DFT results

Formula; Space group; Functional; Result
Ti3Co2Ir3; P-62m, #189; GGA-PBEsol; average volume per atom 13.4 A^3/atom
ordered Mo0.75W0.25; Pm-3n, #223; HSE; formation energy per atom 0.13 eV/atom